Simulation summary

[LDA] hexagonal Co₆BSi₂ [P-62m]: calculated bandgap = 0.00 eV
[r²SCAN] orthorhombic PrRh₂SbN [Cmcm]: average volume per atom = 17.6 Å3/atom
[mBEEF] Cs2TcBr6 [Fm-3m], (111) surface, 12.1 Å film: work function Φ = 5.44 eV
[HSE] rhombohedral Cs₂MgMnBr₆ [R-3m]: calculated min. direct gap = 4.21 eV
[r²SCAN] La2Rh4GeAs3 [P-4m2]: lanthanum 5d occupation number per atom = 2.2, centroid of the occupied La 5d PDOS (E_F = 0) = -2.74 eV, lanthanum 4f occupation number per atom = 0.2, centroid of the occupied La 4f PDOS (E_F = 0) = -2.00 eV, rhodium 4d occupation number per atom = 8.3, centroid of the occupied Rh 4d PDOS (E_F = 0) = -2.87 eV
[r²SCAN] monoclinic Ca₂FeVO₆ [P2₁/c]: average iron spin moment with its induced spin polarisation included = 4.92 μ_B
[AM05] trigonal dititanium nitride [P-3m1]: lowest zone-center optical phonon frequency (negative if imaginary) = 210.5 1/cm
[r2SCAN+rVV10] demicheleite-(Cl) (bismuth sulfide chloride) [Pnma]: electron effective mass m* = 0.67 m_e
[r²SCAN] V₀.₇₅Mo₀.₂₅ [Im-3m], randomly substituted solid solution: mixing energy = -69.5 meV per atom, regular-solution interaction parameter = -0.371 eV per shared site, crystallographic density D_x = 7.48 g/cc, relative volume of mixing ΔV_mix/V_Vegard = -0.2 %
[r2SCAN+rVV10] CuAsF5 [C2/c]: centre-to-centre layer separation in the crystal = 3.86 Å, min. interlayer contact length = 2.45 Å
[an optimally tuned hybrid (PBE-based)] BN [P42/mnm]: offset of the lowest direct gap above the band gap, calculated with the optimally tuned hybrid = 1.24 eV, tuned short-range Fock exchange fraction α = 29.7 %, spatial spread of the Wannier orbital on which the hybrid functional is tuned = 1.17 Å²
[r2SCAN with HSE06 band edges] monoclinic SrB₂S₄ [P2₁/c], Cl_{S} center, Wyckoff position 4e at (0.27, 0.01, 0.86) (remark: further charges may be stable): ZPL position for hole capture by a center of charge -1 = 1.99 eV, Franck–Condon shift for hole capture at charge -1 = 1.21 eV, average vibrational quantum for hole capture by a center of charge -1 = 41 meV, classical barrier for nonradiative hole capture in charge state -1 = 0.13 eV, E_em (radiative h⁺ capture, initial charge -1) = 0.79 eV, free-to-bound emission linewidth at 300 K (hole capture in charge state -1) = 0.64 eV
[r²SCAN] tetragonal SrLa₂Au [P4mm]: calculated SOC-corrected band gap = 0.00 eV
[r²SCAN] RbNpMoO6 [C2/m]: E_f = -2.56 eV/atom
[r²SCAN] orthorhombic Ta₂Nb₂AsN₃ [Pmm2]: E_f = -0.91 eV/atom
[r²SCAN] tetragonal TiNb₂Au [P4mm]: hyperbolic bandwidth = 0.00 eV, mean interband ε″ (800–2500 nm) = 56
[rVV10] GeAsSe [C2/m]: E_f = -0.09 eV/atom
[r²SCAN] CsK2AlF6 [P21/c]: electron mass 2° off the a-axis = 0.49 m_e, electron effective mass m_e* at 2° from the (001) normal = 0.61 m_e, conduction-band effective mass along b = 0.67 m_e
[r2SCAN+rVV10] orthorhombic Fe₂PdSe₃ [Cmme]: maximum on-site magnetic moment = 2.99 μ_B, volume magnetization μ_0M = 0.00 T, magnitude of the spin polarization at the Fermi level = 0.00 %, min(E_non-FM) − E_FM = -255 meV per magnetic atom
[r2SCAN+U] orthorhombic nickel orthovanadate(010) surface [Cmce], top layer a half layer of O, then NiVO₂: m_loc of the uppermost Ni sites = 1.57 μ_B
[r²SCAN] rhombohedral ordered W₀.₁₂₅Mo₀.₈₇₅ [R-3m], neutral Vac_{W} center, Mo-rich limit, 32-atom supercell: defect formation enthalpy ΔH_f = 3.14 eV
[r²SCAN] tetragonal Sr₄As₂O [I4/mmm]: calculated bandgap = 1.56 eV
[GGA-PBEsol] monoclinic Rb₃LaI₆ [C2/m]: average high-frequency dielectric constant = 3.190, mean long-wavelength refractive index = 1.786
[GGA-PBEsol] PbCd2ZnSe4 [Cm], (010) surface, 4.2 Å film: surface ionisation energy = 5.53 eV